| Compound | Symmetry | Method | Sommerfeld coefficient γ in r2SCAN [mJ/(mol K²)] |
|---|---|---|---|
| Pt$_{7}$Ga | Fm-3m, No. 225 | r2SCAN with the coupling to phonons | 36.43 |
| ZrRhCu | Pnma | r2SCAN with the coupling to phonons | 5.03 |